Computed values

HSE06 + spin-orbit coupling gives holes in BaMg(SO4)2 in R-3 (remark: The holes are so heavy that they may hop rather than move in bands, which the calculation assumes) a (PF/τ)_max (300 K) of 12 ×10¹⁰ W/(m K² s), a (PF/τ)_max (600 K) of 18 ×10¹⁰ W/(m K² s) and a (PF/τ)_max (900 K) of 18 ×10¹⁰ W/(m K² s).
r²SCAN predicts that Ni3SnSe4 in C2 has a bulk resistivity times mean free path along the axis where the product is largest of 146 ×10⁻¹⁶ Ω m².